Simulation summary

Calculations on TmPdAs (space group Pnma) with r2SCAN+SOC (remark: The undoped crystal's own electrons and holes change the coefficient by 10 μV/K or more up to 10¹⁹ per cm³ at 300 K, up to 10²⁰ at 600 K and up to 10²⁰ at 900 K, and the second set's often at heavier doping and lower temperature too. Those values, of which some even have their sign reversed, hang on the gap, and on giving electrons and holes the same relaxation time. r2SCAN usually makes a gap too narrow. In the DFT code and without spin-orbit coupling, HSE06 gives these bands no gap) yield a S (undoped, 300 K) of 0 μV K⁻¹, a S (undoped, 600 K) of -9 μV K⁻¹ and a S (undoped, 900 K) of -16 μV K⁻¹.

Calculations on AgCu6In (space group P-6m2) with HSE yield a lowest ω<sub>opt</sub>(Γ) (< 0 if imaginary) of 67.99 cm^-1.